{"formula": "monoclinic MoRu2", "sg": "C2/m, #12", "xc": "PBEsol", "density of states within about 0.2 eV of the Fermi energy [states/eV per atom]": 0.830}